DFT results

Calculations on Zr4Ni3Pd [Pmm2] with r2SCAN meta-GGA yield a states at the Fermi level of 0.51 per eV per atom.
With r2SCAN meta-GGA, we obtain for Fe$_{3}$V [Fm$\bar{3}$m] an absorption of a small sphere in water (400 to 700 nm) of 9.6 μm²/μm³ and an absorption of a small sphere in water (700 to 1350 nm) of 5.9 μm²/μm³.
With a dielectric-dependent hybrid+SOC, we obtain for AgNbO$_{3}$/Sr$_{0.5}$Ca$_{0.5}$HfO$_{3}$ on CaZrO$_{3}$(001) a hole barrier from the first layer into the second of 1.268 eV, a calculated first layer's gap of 2.230 eV and a calculated second layer's gap of 6.475 eV.
Calculations on Ga$_{2}$ZnCuSr$_{2}$ [Ibam] with r2SCAN meta-GGA yield a width of hyperbolic range of 0.00 eV and a mean interband ε2 from 800 to 2500 nm of 19.
With r2SCAN meta-GGA, we obtain for TmMo6Se8 [R-3] a mean Bader charge (Tm) of 1.95 e, a mean Bader charge (Mo) of 0.81 e and a mean Bader charge (Se) of -0.85 e.
Calculations on NiCu5Zn4 [P4/mmm] with r2SCAN meta-GGA yield a mean Bader charge (Ni) of -0.09 e, a mean Bader charge (Cu) of -0.13 e and a mean Bader charge (Zn) of 0.19 e.
With HSE06 hybrid DFT, we obtain for PdCoSr$_{2}$O$_{6}$ [P$\bar{1}$] a sizes of the largest moments within atomic spheres (Co) of 3.17 μB and a sizes of the largest moments within atomic spheres (O) of 0.23 μB.
With DFT (PBEsol), we obtain for neutral B$_{\mathrm{i}}$ in Cu$_{3}$IrMg$_{2}$ [R$\bar{3}$m] (24-atom host supercell) a density of states within about 0.4 eV of the Fermi level of 0.354 states/eV per atom.
Calculations on CuAu-ordered Ga$_{0.5}$Al$_{0.5}$N with r2SCAN meta-GGA yield an electron Frohlich coupling of 0.580, an electron polaron binding of 58 meV, an electron polaron mass of 0.30 m_e, a hole Frohlich coupling of 1.21 and a hole polaron binding of 122 meV.
With r2SCAN meta-GGA, we obtain for Ga$_{3}$OsTb [Pm$\bar{3}$m] a mean Bader charge (Tb) of 1.50 e, a mean Bader charge (Os) of -1.33 e and a mean Bader charge (Ga) of -0.06 e.
With HSE06 hybrid DFT, we obtain for Ca$_{\mathrm{i}}$ in amorphous Si–O (33.3 at.% Si and 66.7 at.% O) (remark: this method missed its lab check; a learned potential made the glass; HSE06 spreads holes too much in silica) a standard deviation over sites of the vertical level above valence band (charge +2 to +1) of 0.12 eV, a standard deviation over sites of the vertical level above valence band (charge +1 to +2) of 1.70 eV, a standard deviation over sites of the vertical level above valence band (charge +1 to 0) of 0.65 eV and a standard deviation over sites of the vertical level above valence band (charge 0 to +1) of 0.30 eV.
With r2SCAN meta-GGA, we obtain for Sn$_{2}$La$_{3}$O [Pnma] an elastic constant (C11) of 78.9 GPa, an elastic constant (C12) of 45.6 GPa, an elastic constant (C13) of 29.0 GPa, an elastic constant (C22) of 79.8 GPa, an elastic constant (C23) of 39.6 GPa and an elastic constant (C33) of 86.1 GPa.
With r2SCAN+rVV10, we obtain for C$_{2}$H$_{6}$BaN$_{8}$O$_{4}$ [C2/c] a field gradient Vzz (Ba) of -3.82 ×10²¹ V/m², a field gradient's asymmetry (Ba) of 0.40, a quadrupole coupling size (Ba) of 21.8 MHz, a highest NQR line (Ba) of 11.2 MHz, a field gradient Vzz (C) of 1.52 ×10²¹ V/m² and a field gradient's asymmetry (C) of 0.88.
With the study of a defect in HSE06 (with r2SCAN's lattice and size correction), we obtain for V$_{\mathrm{O}}$ in ScAuO$_{2}$ [R$\bar{3}$m] a defect's donor level by HSE06, below the conduction-band bottom of 2.93 eV and a distance of the O vacancy's deepest level from a band edge, by HSE06 of 0.02 eV.
With r2SCAN meta-GGA, we obtain for InIr$_{3}$Ti$_{2}$ [P4/mmm] an interband ε2 (3 eV) of 21 and an interband ε2 (5 eV) of 15.
Calculations on CoPt2Te6 [P-31m] with r2SCAN+rVV10 yield a states at the Fermi level of 0.19 per eV per atom.